Simulation summary

compound	symmetry	system	functional	remark	static ε_r	measured
Zn2CdMgO4	Pm	+1% (010) biaxial strain	DFT (PBEsol)	doubtful: the k-mesh, or the interpolation on it, may be too coarse	10	-
CaZrPbO5	P-1	+2.4% uniaxial strain along [100]	r2SCAN meta-GGA	-	41	-
Zn4CdS3Se2	R3m	-	DFT (PBEsol)	doubtful	10	-
Al4PbBaO8	Imm2	-	HSE06 hybrid DFT	-	18	-
CaMgMn2O4	Pc	-	r2SCAN, with HSE06's ε∞	-	8	-
HgSb4S8	C2/c	-	r2SCAN+D4	-	71	static permittivity = 27 (livingstonite, single crystal, in the basal plane, 295 K, at microwave frequency, natural crystal, microwave dielectric spectroscopy)
BiSbTe5	Cm	-	r2SCAN+D3(BJ)	doubtful	45	-
YScIn2O6	R3	-	r2SCAN meta-GGA	-	14	-
LaGa(PO4)2	P-3	-	r2SCAN meta-GGA	-	17	-
AuAg3Se2	R32	-	r2SCAN meta-GGA	-	19	-
CaRbCsH4	I4mm	-	r2SCAN+D4	-	8	-
Ga2Te2S	Imm2	-	r2SCAN and r2SCAN+rVV10	-	11	-
21H-SiC	P3m1	+3% biaxial strain in the (0001) plane	DFT (PBEsol)	-	11	unstrained SiC (hexagonal, P63mc): static permittivity = 9.66
CoVAs	Pnma	-	PBEsol+U	-	63	-
SrNiSe2O8	R-3	-	r2SCAN+U and HSE06	-	10	-
Pt2Sc2O7	Fd-3m	-	r2SCAN meta-GGA	-	18	-
Ti2AgGdO6	Cmc21	-	r2SCAN, with HSE06's ε∞	-	49	-
GdCsTe4	P4/nbm	-	r2SCAN+rVV10 and PBEsol	-	14	-
Sr3Ge2B6O16	P-1	-	r2SCAN meta-GGA	-	8	-
spinel zinc thioaluminate	-	-	r2SCAN meta-GGA	-	11	-
Zr2ZnAg2F14	C2/m	-	r2SCAN and HSE06	-	9	-
Ba4SbICl4	Cm	-	r2SCAN meta-GGA	-	9	-
MgS	F-43m	-	HSEsol	-	6	MgS (rock salt, Fm-3m): static permittivity = 11
ZnHgMg2TeS3	Cm	-	r2SCAN meta-GGA	-	10	-